First-principles data

When AcGaO3 (Pm-3m, no. 221) is calculated with HSE06, the cell volume (5 atoms) is 60.85 Å³. When ZrSiC2 (P3m1, no. 156) is calculated with PET-OMAD-S (machine-learned potential), the cell volume V (8 atoms) is 105.6 Å³.